La4Sb2AsN2 [C2/m] | r2SCAN+rVV10 | absorption of a small sphere in water (400 to 700 nm): 7.5 μm²/μm³ | absorption of a small sphere in water (700 to 1350 nm): 5.5 μm²/μm³
SnCoGe [F-43m] | revTPSS | density of states within about 0.2 eV of the Fermi level: 0.512 states/eV per atom | mean Fermi velocity: 5.847 10⁵ m/s
K2FeS2F [P-3m1] | r2SCAN meta-GGA | energy above hull: 147 meV/atom | cohesive energy: 3.72 eV/atom | density: 2.97 g/cm³
HfMo3N4 [I4/mmm] | HSE06 hybrid DFT | energy of formation: -0.4 eV/atom
Hf2PdAl3 [P63/mmc], Si substituting for Al, 1 in 18 | MACE-MPA-0 (machine-learned potential) | substitution energy: 0.1 eV
DyNiGe3 [Cmmm] | r2SCAN meta-GGA | absorption of a small sphere in water (400 to 700 nm): 14 μm²/μm³ | absorption of a small sphere in water (700 to 1350 nm): 4.3 μm²/μm³
K2Cu2GeS4 [P2/c] | r2SCAN + SOC | undoped Seebeck coefficient (900 K): -634 μV/K
K5InO2S [P4/mmm] | HSE06 hybrid DFT | calculated band gap: 0.0 eV